Simulation summary

compound & symmetry & system & functional & E$_{form}$ [eV atom⁻¹] \\
\hline
calcium zirconium nitride (CaZrN$_{2}$) & I4$_{1}$/amd, tetragonal & - & DFT-r2SCAN & -1.7 \\
Li5AuO4 & Fddd & - & DFT-r2SCAN & -1.7 \\
K$_{2}$PoF$_{6}$ & P-31m, trigonal & - & DFT-PBEsol & -2.5 \\
ordered Mo$_{0.5}$W$_{0.5}$O$_{3}$ & Pmm2, orthorhombic & (3+3) SL & DFT-PBE & -2.0 \\
BeSiAs$_{2}$ & P-4m2, tetragonal & - & DFT-r2SCAN & -0.3 \\
NaNbTeS & P63mc & - & DFT-r2SCAN & -1.0 \\
TaO2F & P4/mmm & - & r2SCAN+rVV10 & -3.1 \\
calcium mercury nitride (Ca$_{2}$HgN) & P6$_{3}$/mmc, hexagonal & - & r2SCAN+rVV10 & -0.8 \\